Simulation summary

InY2AlN4 [I-4] by DFT-PBEsol -> isotropic shear modulus μ (Hill approximation) 38.03 GPa, E_Hill 104.4 GPa, C11 175.2 GPa, C12 119.0 GPa, C13 125.6 GPa
In2GaAl2As5 [I-4m2] by r2SCAN+D3(BJ) -> calculated VBM–CBM gap 1.09 eV